{"formula": "CuAl2O4", "sg": "Fd-3m", "xc": "HSE06", "theoretical E_g [eV]": 2.84}